Computed values

SrAs₂O₆ (P-31m, #162), H interstitial defect, in the growth that favours it most / r²SCAN with HSE06 band edges / formation energy ΔE_f with the Fermi level at the center of the bandgap 0.64 eV
Mg₂CdSe₃ (Cc, #9), missing Se atom, site 4a at 0.37 0.09 0.12, in the growth that favours it most / r²SCAN+rVV10 with HSE06 band edges / formation energy ΔE_f with the Fermi level at the center of the bandgap 2.02 eV
Mg6Se5S (C2/m), interstitial Mg, in the growth that favours it most / r²SCAN with HSE06 band edges (remark: further charges may be stable) / formation energy ΔE_f with the Fermi level at the center of the bandgap 1.21 eV
spinel magnesium scandium selenide (Fd-3m, #227), Zr substituting for Sc, in the growth that favours it most / r²SCAN with HSE06 band edges / formation energy ΔE_f with the Fermi level at the center of the bandgap -0.29 eV
Sc₂TeS₂ (Immm, #71), H interstitial defect, in the growth that favours it most / r²SCAN+rVV10 with HSE06 band edges / formation energy ΔE_f with the Fermi level at the center of the bandgap 1.21 eV
wurtzite gallium nitride (P6₃mc, #186), Mo interstitial defect, in the growth that favours it most / r²SCAN with HSE06 band edges (remark: further charges may be stable) / formation energy ΔE_f with the Fermi level at the center of the bandgap 7.66 eV
Sr₅CaAl₂O₈F₂ (Fmm2, #42), La substituting for Ca, in the growth that favours it most / r²SCAN with HSE06 band edges (remark: further charges may be stable) / formation energy ΔE_f with the Fermi level at the center of the bandgap -0.39 eV
calcium oxalate (Pmna, #53), F substituting for O, site 4h at 0 0.47 0.18, in the growth that favours it most / r²SCAN with HSE06 band edges / formation energy ΔE_f with the Fermi level at the center of the bandgap 2.11 eV
YNiSb (F-43m, #216), missing Ni atom, in the growth that favours it most / r²SCAN with HSE06 band edges / formation energy ΔE_f with the Fermi level at the center of the bandgap 0.15 eV
Bi₂TeS₂ (R3m, #160), antisite Te on the Bi sublattice, site 3a at 0 0 0, in the growth that favours it most / r²SCAN+rVV10 with HSE06 band edges / formation energy ΔE_f with the Fermi level at the center of the bandgap 0.28 eV
magnesium orthogermanate (Imma, #74), Ge self-interstitial, in the growth that favours it most / r²SCAN with HSE06 band edges (remark: further charges may be stable) / formation energy ΔE_f with the Fermi level at the center of the bandgap 1.77 eV
Sr6SnO8 (Fm-3m), Sn vacancy, in the growth that favours it most / r²SCAN with HSE06 band edges / formation energy ΔE_f with the Fermi level at the center of the bandgap 4.91 eV
scandium aluminate perovskite, O self-interstitial, in the growth that favours it most / r²SCAN with HSE06 band edges (remark: further charges may be stable) / formation energy ΔE_f with the Fermi level at the center of the bandgap 4.34 eV
Ca₂MgAs₂ (Cmc2₁, #36), Li substituting for Ca, site 4a at 0 0.03 0, in the growth that favours it most / r²SCAN+rVV10 with HSE06 band edges / formation energy ΔE_f with the Fermi level at the center of the bandgap 0.77 eV
YAgSe₂ (P2₁2₁2₁, #19), Sr substituting for Ag, in the growth that favours it most / r²SCAN with HSE06 band edges / formation energy ΔE_f with the Fermi level at the center of the bandgap 1.48 eV
Mg2HgS3 (Fdd2), interstitial S, in the growth that favours it most / r²SCAN with HSE06 band edges (remark: further charges may be stable) / formation energy ΔE_f with the Fermi level at the center of the bandgap 1.28 eV
Cu₂HgGeTe₂Se₂ (C2, #5), missing Se atom, in the growth that favours it most / r²SCAN+rVV10 with HSE06 band edges / formation energy ΔE_f with the Fermi level at the center of the bandgap 1.13 eV
Li₂PdO₂ (Immm, #71), antisite Pd on the Li sublattice, in the growth that favours it most / r²SCAN with HSE06 band edges / formation energy ΔE_f with the Fermi level at the center of the bandgap 1.54 eV
Cs₂RbGe₂Br₇ (C2/m, #12), antisite Rb on the Cs sublattice, in equilibrium with the phases into which the crystal would decompose / r²SCAN+rVV10 with HSE06 band edges / formation energy ΔE_f with the Fermi level at the center of the bandgap 0.12 eV
zinc-blende ZnSe (F-43m, #216), Br substituting for Se, in the growth that favours it most / r²SCAN with HSE06 band edges / formation energy ΔE_f with the Fermi level at the center of the bandgap 0.18 eV
Cd₂OSe (I-42d, #122), Ce substituting for Cd, in the growth that favours it most / r²SCAN with HSE06 band edges (remark: further charges may be stable) / formation energy ΔE_f with the Fermi level at the center of the bandgap 0.74 eV
AgInGeTe4 (I-4), Ag vacancy, in the growth that favours it most / r²SCAN+rVV10 with HSE06 band edges / formation energy ΔE_f with the Fermi level at the center of the bandgap 0.36 eV
Zr(PO₄)F (C2/c, #15), Al substituting for Zr, in the growth that favours it most / r²SCAN with HSE06 band edges (remark: further charges may be stable) / formation energy ΔE_f with the Fermi level at the center of the bandgap 0.67 eV
Bi₃ScO₆ (R-3, #148), missing Sc atom, site 3a at 0 0 0, in the growth that favours it most / r²SCAN with HSE06 band edges / formation energy ΔE_f with the Fermi level at the center of the bandgap -0.47 eV
In2Si2O7 (C2/m), Sn on In's site, in the growth that favours it most / r²SCAN with HSE06 band edges (remark: further charges may be stable) / formation energy ΔE_f with the Fermi level at the center of the bandgap -0.58 eV
La₂MoO₆ (I4₁/acd, #142), Cl substituting for O, site 16e at 0.24 0 0.25, in the growth that favours it most / r²SCAN with HSE06 band edges (remark: further charges may be stable) / formation energy ΔE_f with the Fermi level at the center of the bandgap 1.20 eV
Cs₂PtC₂ (P-3m1, #164), H interstitial defect, in the growth that favours it most / r²SCAN with HSE06 band edges / formation energy ΔE_f with the Fermi level at the center of the bandgap 1.33 eV
In₂GaF₅ (C2/c, #15), Zn substituting for Ga, in the growth that favours it most / r²SCAN+rVV10 with HSE06 band edges (remark: further charges may be stable) / formation energy ΔE_f with the Fermi level at the center of the bandgap 0.44 eV
Y₃IrO₆ (R-3, #148), missing Ir atom, site 3a at 0 0 0, in the growth that favours it most / r²SCAN with HSE06 band edges (remark: further charges may be stable) / formation energy ΔE_f with the Fermi level at the center of the bandgap -2.33 eV
orthorhombic silver indium sulfide, S self-interstitial, in the growth that favours it most / r²SCAN with HSE06 band edges / formation energy ΔE_f with the Fermi level at the center of the bandgap 1.29 eV
Sr₂MgSb₂ (Cmc2₁, #36), Li substituting for Mg, in the growth that favours it most / r²SCAN+rVV10 with HSE06 band edges / formation energy ΔE_f with the Fermi level at the center of the bandgap 0.23 eV
BaCl₂·H₂O (Pnma, #62), O self-interstitial, in the growth that favours it most / r²SCAN with HSE06 band edges / formation energy ΔE_f with the Fermi level at the center of the bandgap 1.08 eV